trigonal CaLaNi2Ge2 (calcium lanthanum nickel germanide) in P-3m1, trigonal
functional: r2SCAN
remark: the magnetic order is undecided
total magnetic moment: 0.00 μB per formula unit

cubic HgSc16Ge7Se32 in P-43m, cubic
functional: HSEsol
total magnetic moment: 0.00 μB per formula unit

hexagonal HfCr2AlC2 (hafnium chromium aluminum carbide) in P6_3/mmc, hexagonal
functional: AM05
remark: another spin order may be lower
total magnetic moment: 2.75 μB per formula unit

tetragonal Gd-Ag compound GdAg2 in I4/mmm, tetragonal
functional: r2SCAN
total magnetic moment: 0.00 μB per formula unit

orthorhombic ZnBeGe2N4 in Pmn2_1, orthorhombic
functional: r2SCAN
total magnetic moment: 0.00 μB per formula unit

tetragonal Ba-Ag compound BaAg12 in I4/mmm, tetragonal
functional: r2SCAN
total magnetic moment: 0.00 μB per formula unit

rhombohedral CsCeS2 (cesium cerium sulfide) in R-3m, rhombohedral
functional: r2SCAN
total magnetic moment: 1.0 μB per formula unit

orthorhombic V12B16H in Cmm2, orthorhombic
functional: r2SCAN
total magnetic moment: 0.00 μB per formula unit

monoclinic K2PuOs3O12 (potassium plutonium osmium oxide) in C2, monoclinic
functional: r2SCAN
total magnetic moment: 0.00 μB per formula unit

rhombohedral KCaHS in R3m, rhombohedral
functional: PBEsol
total magnetic moment: 0.00 μB per formula unit

cubic BaSrZrMnO6 in F-43m, cubic
functional: LDA+U
remark: not the ground state
total magnetic moment: 3.0 μB per formula unit

orthorhombic Sc3AlO6 (scandium aluminum oxide) in Cmc2_1, orthorhombic
functional: r2SCAN
total magnetic moment: 0.00 μB per formula unit

tetragonal Ce-Gd-In compound CeGd2In3 in P4/mmm, tetragonal
functional: PBEsol+U
remark: another spin order may be lower
total magnetic moment: 15.87 μB per formula unit

hexagonal InHf2GeTe2 in P6_3/mmc, hexagonal
functional: r2SCAN
total magnetic moment: 0.00 μB per formula unit

orthorhombic YOI in Imm2, orthorhombic
functional: r2SCAN+rVV10
total magnetic moment: 0.00 μB per formula unit

Ti2Mo2AgCu5 in P4mm
functional: PBEsol
total magnetic moment: 0.44 μB per formula unit